Computed values

When C₇H₆Cl₂N₂S (P1̄, No. 2) is calculated with r²SCAN+rVV10, the shear modulus of elasticity is 7.2 GPa, the Young's modulus of elasticity is 18.3 GPa, the ν is 0.28, the ρ is 1.71 g cm⁻³, the bulk modulus is 11.2 GPa and the universal anisotropy index A^U is 3.4. When Ca₃Pt₃Cu (Cmcm, No. 63) is calculated with r2SCAN, the shear modulus of elasticity is 31.3 GPa, the Young's modulus of elasticity is 83.3 GPa, the ν is 0.33, the ρ is 8.56 g cm⁻³, the bulk modulus is 81.0 GPa and the universal anisotropy index A^U is 0.11.